DFT results

compound & space group & theory & result \\
\hline
Cu$_{3}$Si & No. 139 & r2SCAN+SOC & unit cell volume (Z = 2) 92.74 Å³; volume per atom 11.59 Å³ \\
Lu$_{2}$H$_{2}$TeSe & No. 26 & r2SCAN & unit cell volume (12 atoms) 204.7 Å³ \\
MgRh$_{7}$H$_{2}$ & No. 123 & PBE & unit cell volume (10 atoms) 120.2 Å³ \\
Mg$_{2}$GeSiN$_{4}$ & No. 7 & r2SCAN & unit cell volume 178.4 Å³; number of formula units Z 2 \\
ReCo$_{3}$B$_{2}$ & No. 191 & PBE & unit cell volume (Z = 1) 57.24 Å³ \\
TiNb$_{2}$C & No. 65 & r2SCAN+rVV10 & unit cell volume 120.1 Å³; number of atoms in the cell 8 \\
Ag2ZnSiO4 & Pc & r2SCAN & unit cell volume 207.7 Å³; number of formula units Z 2 \\
ZrAu$_{2}$Al & No. 194 & HSE06 & unit cell volume 147.4 Å³; number of formula units Z 2 \\
K$_{7}$LaIrTa$_{7}$O$_{24}$ & No. 160 & r2SCANh & unit cell volume (hexagonal axes, 120 atoms) 1517 Å³; volume per atom 12.64 Å³ \\
Ga2AlP3 & P3m1 & PBE & unit cell volume 125.7 Å³; number of formula units Z 1 \\
CrWN$_{2}$ & No. 123 & PBEsol & unit cell volume 37.46 Å³; number of atoms in the cell 4; volume per atom 9.364 Å³ \\
C6H16P2O4 & P-1 & r2SCAN+rVV10 & unit cell volume 240.0 Å³; number of atoms in the cell 28 \\